Computed values

[r2SCAN] Sr2Mn3Bi2O2 (No. 139): 3d orbital population per Mn atom (occupied states) = 5.4, EF-referenced center of mass of the occupied Mn 3d partial DOS = -3.98 eV, 6s orbital population per Bi atom (occupied states) = 1.8, EF-referenced center of mass of the occupied Bi 6s partial DOS = -11.80 eV, 6p orbital population per Bi atom (occupied states) = 4.5, EF-referenced center of mass of the occupied Bi 6p partial DOS = -3.21 eV
[r2SCAN] Au12In3Al (No. 123): 5d orbital population per Au atom (occupied states) = 9.7, EF-referenced center of mass of the occupied Au 5d partial DOS = -4.82 eV, 5s orbital population per In atom (occupied states) = 1.3, EF-referenced center of mass of the occupied In 5s partial DOS = -6.24 eV, 5p orbital population per In atom (occupied states) = 2.4, EF-referenced center of mass of the occupied In 5p partial DOS = -4.28 eV
[r2SCAN] TiNbMn2 (P4/mmm): 3d orbital population per Ti atom (occupied states) = 2.9, EF-referenced center of mass of the occupied Ti 3d partial DOS = -1.71 eV, 4d orbital population per Nb atom (occupied states) = 4.4, EF-referenced center of mass of the occupied Nb 4d partial DOS = -2.54 eV, 3d orbital population per Mn atom (occupied states) = 6.0, EF-referenced center of mass of the occupied Mn 3d partial DOS = -1.59 eV
[r2SCAN] Cs2U3O8(TeO3)2 (P-1): 5p orbital population per Cs atom (occupied states) = 6.0, DOS-weighted average of E − E_VBM over occupied Cs 5p states = -6.36 eV, 6d orbital population per U atom (occupied states) = 1.7, DOS-weighted average of E − E_VBM over occupied U 6d states = -3.33 eV, 5f orbital population per U atom (occupied states) = 2.6, DOS-weighted average of E − E_VBM over occupied U 5f states = -1.85 eV
[r2SCAN] CaLaAl3O7 (No. 35): 5d orbital population per La atom (occupied states) = 1.1, DOS-weighted average of E − E_VBM over occupied La 5d states = -2.07 eV, 4f orbital population per La atom (occupied states) = 0.2, DOS-weighted average of E − E_VBM over occupied La 4f states = -1.29 eV, 3p orbital population per Al atom (occupied states) = 0.7, DOS-weighted average of E − E_VBM over occupied Al 3p states = -2.83 eV
[r2SCAN+rVV10] Rb2HgCdCl6 (I4/m): 3p orbital population per Cl atom (occupied states) = 5.7, DOS-weighted average of E − E_VBM over occupied Cl 3p states = -1.63 eV
[r2SCAN+rVV10] Ba8Bi3SbBr4 (No. 166): 5p orbital population per Ba atom (occupied states) = 6.0, DOS-weighted average of E − E_VBM over occupied Ba 5p states = -13.48 eV, 6s orbital population per Bi atom (occupied states) = 1.8, DOS-weighted average of E − E_VBM over occupied Bi 6s states = -9.03 eV, 6p orbital population per Bi atom (occupied states) = 5.0, DOS-weighted average of E − E_VBM over occupied Bi 6p states = -0.51 eV
[r2SCAN] Ti2Pt2Cu2InAl (No. 115): 5s orbital population per In atom (occupied states) = 1.2, EF-referenced center of mass of the occupied In 5s partial DOS = -6.85 eV, 5p orbital population per In atom (occupied states) = 2.7, EF-referenced center of mass of the occupied In 5p partial DOS = -3.57 eV, 3p orbital population per Al atom (occupied states) = 2.7, EF-referenced center of mass of the occupied Al 3p partial DOS = -3.80 eV
[r2SCAN] ErRh2B2C (No. 139): 2p orbital population per C atom (occupied states) = 3.4, EF-referenced center of mass of the occupied C 2p partial DOS = -4.39 eV
[r2SCAN] Pd3AgGa2 (P4/mmm): 4d orbital population per Pd atom (occupied states) = 9.3, EF-referenced center of mass of the occupied Pd 4d partial DOS = -3.43 eV, 4d orbital population per Ag atom (occupied states) = 9.9, EF-referenced center of mass of the occupied Ag 4d partial DOS = -4.46 eV, 4s orbital population per Ga atom (occupied states) = 1.0, EF-referenced center of mass of the occupied Ga 4s partial DOS = -7.74 eV
[r2SCAN+rVV10] bismuth tellurochloride (BiTeCl) (No. 186): 6s orbital population per Bi atom (occupied states) = 2.0, DOS-weighted average of E − E_VBM over occupied Bi 6s states = -10.17 eV, 6p orbital population per Bi atom (occupied states) = 2.4, 5s orbital population per Te atom (occupied states) = 1.9, DOS-weighted average of E − E_VBM over occupied Te 5s states = -10.21 eV, 5p orbital population per Te atom (occupied states) = 4.2
[r2SCAN] Ce3NS3 (Pnma): 3p orbital population per S atom (occupied states) = 4.6, EF-referenced center of mass of the occupied S 3p partial DOS = -3.74 eV
[r2SCAN] CePa4O10 (No. 139): 5f orbital population per Pa atom (occupied states) = 1.7, EF-referenced center of mass of the occupied Pa 5f partial DOS = -3.40 eV, 2p orbital population per O atom (occupied states) = 4.6, EF-referenced center of mass of the occupied O 2p partial DOS = -5.90 eV
[r2SCAN] InV9S12 (R-3): 5s orbital population per In atom (occupied states) = 1.9, DOS-weighted average of E − E_VBM over occupied In 5s states = -3.55 eV, 5p orbital population per In atom (occupied states) = 0.8, 3d orbital population per V atom (occupied states) = 3.8, DOS-weighted average of E − E_VBM over occupied V 3d states = -2.10 eV, 3p orbital population per S atom (occupied states) = 4.7
[r2SCAN] Ni3C (Pnma): 3d orbital population per Ni atom (occupied states) = 8.7, EF-referenced center of mass of the occupied Ni 3d partial DOS = -2.19 eV, 2p orbital population per C atom (occupied states) = 3.5, EF-referenced center of mass of the occupied C 2p partial DOS = -6.02 eV
[r2SCAN+rVV10] C12H14N2O3S (No. 2): 2p orbital population per N atom (occupied states) = 3.6, DOS-weighted average of E − E_VBM over occupied N 2p states = -6.12 eV, 3p orbital population per S atom (occupied states) = 4.4, DOS-weighted average of E − E_VBM over occupied S 3p states = -1.23 eV
[r2SCAN+U] SrNi2(PO4)2 (No. 2): 3d orbital population per Ni atom (occupied states) = 8.2, DOS-weighted average of E − E_VBM over occupied Ni 3d states = -2.58 eV, 3p orbital population per P atom (occupied states) = 1.0, DOS-weighted average of E − E_VBM over occupied P 3p states = -5.39 eV, 2p orbital population per O atom (occupied states) = 5.1, DOS-weighted average of E − E_VBM over occupied O 2p states = -3.17 eV
[r2SCAN] barium peroxide (BaO2) (No. 14): 5p orbital population per Ba atom (occupied states) = 5.9, DOS-weighted average of E − E_VBM over occupied Ba 5p states = -11.44 eV, 2p orbital population per O atom (occupied states) = 4.7, DOS-weighted average of E − E_VBM over occupied O 2p states = -2.98 eV
[r2SCAN] MnGa3 (Pnma): 3d orbital population per Mn atom (occupied states) = 5.8, EF-referenced center of mass of the occupied Mn 3d partial DOS = -2.57 eV, 4s orbital population per Ga atom (occupied states) = 1.1, EF-referenced center of mass of the occupied Ga 4s partial DOS = -6.23 eV, 4p orbital population per Ga atom (occupied states) = 2.1, EF-referenced center of mass of the occupied Ga 4p partial DOS = -3.98 eV
[r2SCAN+rVV10] C8H4FNO2 (P21/c): 2p orbital population per C atom (occupied states) = 2.5, DOS-weighted average of E − E_VBM over occupied C 2p states = -5.09 eV, 1s orbital population per H atom (occupied states) = 0.6, DOS-weighted average of E − E_VBM over occupied H 1s states = -5.96 eV, 2p orbital population per O atom (occupied states) = 4.6, DOS-weighted average of E − E_VBM over occupied O 2p states = -3.90 eV
[r2SCAN] VCoNiZn (No. 216): 3d orbital population per Zn atom (occupied states) = 9.9, EF-referenced center of mass of the occupied Zn 3d partial DOS = -7.33 eV
[r2SCAN] La6Sb4O12Te3 (No. 227): 5p orbital population per Te atom (occupied states) = 4.6, DOS-weighted average of E − E_VBM over occupied Te 5p states = -2.53 eV
[r2SCAN] Y2Rh2Pd (No. 127): 4d orbital population per Y atom (occupied states) = 1.9, EF-referenced center of mass of the occupied Y 4d partial DOS = -2.54 eV, 4d orbital population per Rh atom (occupied states) = 8.5, EF-referenced center of mass of the occupied Rh 4d partial DOS = -2.30 eV, 4d orbital population per Pd atom (occupied states) = 9.3, EF-referenced center of mass of the occupied Pd 4d partial DOS = -2.63 eV
[r2SCAN] Ti2FePdPt2Al2 (No. 115): 3d orbital population per Ti atom (occupied states) = 2.8, EF-referenced center of mass of the occupied Ti 3d partial DOS = -2.68 eV, 3d orbital population per Fe atom (occupied states) = 6.9, EF-referenced center of mass of the occupied Fe 3d partial DOS = -2.01 eV, 4d orbital population per Pd atom (occupied states) = 9.3, EF-referenced center of mass of the occupied Pd 4d partial DOS = -3.94 eV
[r2SCAN+rVV10] Cs3PrTb2S6 (No. 12): 5p orbital population per Cs atom (occupied states) = 6.0, DOS-weighted average of E − E_VBM over occupied Cs 5p states = -7.89 eV, 5d orbital population per Pr atom (occupied states) = 1.8, 5d orbital population per Tb atom (occupied states) = 1.8, 3p orbital population per S atom (occupied states) = 4.9, DOS-weighted average of E − E_VBM over occupied S 3p states = -1.28 eV
[r2SCAN+rVV10] C3H9ClN4O7 (No. 2): 2p orbital population per N atom (occupied states) = 2.3, DOS-weighted average of E − E_VBM over occupied N 2p states = -7.36 eV, 3p orbital population per Cl atom (occupied states) = 5.7, DOS-weighted average of E − E_VBM over occupied Cl 3p states = -0.15 eV
[r2SCAN] Y2Au3Al6 (No. 189): 4d orbital population per Y atom (occupied states) = 2.0, EF-referenced center of mass of the occupied Y 4d partial DOS = -2.38 eV, 5d orbital population per Au atom (occupied states) = 9.5, EF-referenced center of mass of the occupied Au 5d partial DOS = -5.80 eV, 3p orbital population per Al atom (occupied states) = 2.3, EF-referenced center of mass of the occupied Al 3p partial DOS = -3.35 eV
[r2SCAN] MnPd5Zn2 (I4/mmm): 3d orbital population per Mn atom (occupied states) = 5.4, EF-referenced center of mass of the occupied Mn 3d partial DOS = -3.17 eV, 4d orbital population per Pd atom (occupied states) = 9.5, EF-referenced center of mass of the occupied Pd 4d partial DOS = -2.89 eV, 3d orbital population per Zn atom (occupied states) = 10, EF-referenced center of mass of the occupied Zn 3d partial DOS = -7.35 eV
[r2SCAN+U] Na5NpO4 (No. 12): 6d orbital population per Np atom (occupied states) = 1.6, DOS-weighted average of E − E_VBM over occupied Np 6d states = -3.95 eV, 5f orbital population per Np atom (occupied states) = 3.8, DOS-weighted average of E − E_VBM over occupied Np 5f states = -1.18 eV, 2p orbital population per O atom (occupied states) = 5.0, DOS-weighted average of E − E_VBM over occupied O 2p states = -3.13 eV
[r2SCAN] Ba2(C3O3N3)(OCN) (No. 2): 2p orbital population per N atom (occupied states) = 3.9, DOS-weighted average of E − E_VBM over occupied N 2p states = -2.73 eV
[r2SCAN] BaAgIn2 (Cmcm): 5p orbital population per In atom (occupied states) = 2.5, EF-referenced center of mass of the occupied In 5p partial DOS = -2.20 eV
[r2SCAN] EuPdGa3 (No. 63): 5d orbital population per Eu atom (occupied states) = 1.7, EF-referenced center of mass of the occupied Eu 5d partial DOS = -2.92 eV, 4f orbital population per Eu atom (occupied states) = 6.8, EF-referenced center of mass of the occupied Eu 4f partial DOS = -0.34 eV, 4d orbital population per Pd atom (occupied states) = 9.2, EF-referenced center of mass of the occupied Pd 4d partial DOS = -3.47 eV